Computed values

ZrPtS₄ (P2/m, monoclinic) | PBE+D3(BJ) | volume of the unit cell (Z = 1): 118.3 Å³
Hg2Be4Se3Te3 (P3m1) | DFT-HSE06 | unit cell volume: 282.5 Å³ | number of formula units Z: 1 | volume per atom: 23.54 Å³
CsRh₈Sb₅ (P4/mmm, tetragonal) | DFT-r2SCAN | unit cell volume (Z = 1): 301.8 Å³
ZrPb₂ (P2₁/m, monoclinic) | DFT-r2SCAN | unit-cell volume: 152.6 Å³ | number of atoms in the cell: 6 | volume per atom: 25.43 Å³
romarchite (SnO) | DFT-r2SCAN | unit cell volume: 71.72 Å³ | number of formula units Z: 2 | volume per atom: 17.93 Å³
vacancy-ordered double perovskite Rb₂SnBr₆ (Fm3̄m, cubic) | BEEF-vdW | unit cell volume (Z = 4): 1364 Å³
NbIO₆ (P2₁/c, monoclinic) | r²SCAN+D4 | cell volume (Z = 2): 198.7 Å³
CdHgSeTe (P3m1, trigonal) | PBE+D3(BJ) | unit cell volume: 128.8 Å³ | number of formula units Z: 1